magnesium metastannate (MgSnO₃) (#63) by PBEsol -> volume of the unit cell (20 atoms) 217.2 Å³